| Crystal | Symmetry | System | Method | Result |
|---|---|---|---|---|
| breithauptite (NiSb) | P6_3/mmc, No. 194 | - | PBEsol+SOC | plasma energy (a) 6.4 eV; plasma energy (c) 5.9 eV |
| Al4FeMn3 | P4/mmm, No. 123 | -1.5% (110) biaxial strain | DFT-PBEsol | lattice constant a 2.825 Å; lattice constant c 12.01 Å; density 5.693 g/cm³; mean distance to the nearest neighbour 2.461 Å; shortest distance from Mn to its first shell of neighbours 2.498 Å; longest distance from Mn to its first shell of neighbours 3.072 Å |